DFT results

r2SCAN predicts that HfAu2Cu (space group P4/mmm) (on the lattice of TaAu2Cu) has an average nearest-neighbor distance of 2.719 Å and a ⟨dNN⟩ (Hf site, 12-fold coordination) of 2.915 Å.
rev-vdW-DF2 predicts that ZnTeSe2 (space group C2/m) (on the lattice of HgTeSe2) (remark: doubtful) has an average nearest-neighbor distance of 2.515 Å and a ⟨dNN⟩ (Zn site, 2-fold coordination) of 2.393 Å.